r2SCAN+rVV10 shifted to the HSE06 gap run on C₈H₁₆N₂O₁₂Se₂V₂ in P1̄ finished: refractive index at 589 nm in a direction 41° from the a axis = 1.67, index of refraction at 589 nm along a principal axis tilted 42° from b = 1.72, RI at 589 nm (42° from the c axis) = 1.83
r2SCAN shifted to the HSE06 gap run on Rb3EuF6 in R-3m finished: RI at 589 nm (polarization ⊥ c) = 1.36, real part of the refractive index for E ∥ c at 589 nm = 1.35
r2SCAN+U shifted to the HSE06 gap run on FeGaF₆ in R3̄ finished: RI at 589 nm (polarization ⊥ c) = 1.53, real part of the refractive index for E ∥ c at 589 nm = 1.54
r2SCAN shifted to the HSE06 gap run on Sm₃FeAlS₇ in P6₃ finished: RI at 589 nm (polarization ⊥ c) = 2.47, real part of the refractive index for E ∥ c at 589 nm = 2.51
r2SCAN shifted to the HSE06 gap run on Ca₂ScAlS₅ in Cmc2₁ finished: refractive index along the a axis at 589 nm = 2.45, real part of the refractive index for E ∥ b at 589 nm = 2.42, real part of the refractive index for E ∥ c at 589 nm = 2.42
r2SCAN+rVV10 shifted to the HSE06 gap run on Cs₂CaMgP₂ in P4̄m2 finished: RI at 589 nm (polarization ⊥ c) = 2.68, real part of the refractive index for E ∥ c at 589 nm = 2.65
r2SCAN shifted to the HSE06 gap run on RbPbVO₅ in C2/c finished: refractive index at 589 nm for light polarized almost perpendicular to the bc plane = 2.06, real part of the refractive index for E ∥ b at 589 nm = 2.19, RI at 589 nm (7° from the c axis) = 2.21
r2SCAN shifted to the HSE06 gap run on ZnHfN₂ in I4̄2d finished: RI at 589 nm (polarization ⊥ c) = 2.52, real part of the refractive index for E ∥ c at 589 nm = 2.57
r2SCAN+rVV10 shifted to the HSE06 gap run on C11H12ClNO4S in P-1 finished: index of refraction at 589 nm along a principal axis tilted 24° from b = 1.57, refractive index at 589 nm in a direction 37° from the a axis = 1.91, RI at 589 nm (43° from the c axis) = 2.11
r2SCAN+U shifted to the HSE06 gap run on Ge₃MoF₉ in Cc finished: refractive index at 589 nm for light polarized almost perpendicular to the bc plane = 1.67, real part of the refractive index for E ∥ b at 589 nm = 1.68, RI at 589 nm (9° from the c axis) = 1.71
r2SCAN+rVV10 shifted to the HSE06 gap run on C10H10Na2O8S2 in P21/c finished: real part of the refractive index for E ∥ c at 589 nm = 1.71, real part of the refractive index for E ∥ b at 589 nm = 1.84, refractive index n at 589 nm for polarisation normal to (100) = 1.87
r2SCAN shifted to the HSE06 gap run on Bi2ZnTiO6 in Amm2 finished: refractive index along the a axis at 589 nm = 2.37, real part of the refractive index for E ∥ b at 589 nm = 2.33, real part of the refractive index for E ∥ c at 589 nm = 2.17
r2SCAN shifted to the HSE06 gap run on dolomite-type MgCd(CO3)2 in R-3 finished: RI at 589 nm (polarization ⊥ c) = 1.78, real part of the refractive index for E ∥ c at 589 nm = 1.58
r2SCAN+rVV10 shifted to the HSE06 gap run on C₅H₁₂ClGaO in P2₁/c finished: real part of the refractive index for E ∥ b at 589 nm = 1.57, n(589 nm, E ⊥ ab) = 1.57, refractive index along the a axis at 589 nm = 1.59
r2SCAN shifted to the HSE06 gap + SOC run on CaLa₂Te₄ in I4̄2d finished: RI at 589 nm (polarization ⊥ c) = 3.74, real part of the refractive index for E ∥ c at 589 nm = 3.79
r2SCAN shifted to the HSE06 gap run on KCo₂Cr₃S₈ in C2/m finished: refractive index at 589 nm in a direction 14° from the a axis = 3.86, RI at 589 nm (29° from the c axis) = 4.35, RI (λ = 589 nm, close to the ac-plane normal) = 5.41
r2SCAN+rVV10 shifted to the HSE06 gap run on Ge₄Se₉ in Pca2₁ finished: refractive index along the a axis at 589 nm = 2.95, real part of the refractive index for E ∥ b at 589 nm = 2.75, real part of the refractive index for E ∥ c at 589 nm = 2.62
r2SCAN+U shifted to the HSE06 gap run on MgNiPdF₆ in P4₂nm finished: RI at 589 nm (polarization ⊥ c) = 1.56, real part of the refractive index for E ∥ c at 589 nm = 1.60
r2SCAN+rVV10 shifted to the HSE06 gap run on BaAgAsS₃ in C2/m finished: RI at 589 nm (20° from the c axis) = 2.69, real part of the refractive index for E ∥ b at 589 nm = 2.78, refractive index at 589 nm in a direction 43° from the a axis = 2.99
r2SCAN shifted to the HSE06 gap run on LuB₆O₉(OH)₃ in R3c finished: RI at 589 nm (polarization ⊥ c) = 1.60, real part of the refractive index for E ∥ c at 589 nm = 1.63
r2SCAN+rVV10 shifted to the HSE06 gap run on C₁₅H₂₀O₃ in P1̄ finished: RI at 589 nm (42° from the c axis) = 1.61, index of refraction at 589 nm along a principal axis tilted 44° from b = 1.76, refractive index at 589 nm in a direction 40° from the a axis = 1.80
r2SCAN+rVV10 shifted to the HSE06 gap run on CsCuTcBr6 in P312 finished: RI at 589 nm (polarization ⊥ c) = 1.60, real part of the refractive index for E ∥ c at 589 nm = 2.02
r2SCAN+rVV10 shifted to the HSE06 gap run on Rb₃NaAg₂Bi₂ in Pm finished: refractive index at 589 nm in a direction 33° from the a axis = 3.41, real part of the refractive index for E ∥ b at 589 nm = 4.32, RI at 589 nm (46° from the c axis) = 4.85
r2SCAN shifted to the HSE06 gap run on CaBiO₂At in I4mm finished: RI at 589 nm (polarization ⊥ c) = 2.67, real part of the refractive index for E ∥ c at 589 nm = 2.39